DFT results

aluminium arsenide, complex formed by a C-on-As substitution and a Te-on-As substitution (CAs–TeAs) / HSE06 (remark: shallow levels aren't counted) / only stable charge: 0 e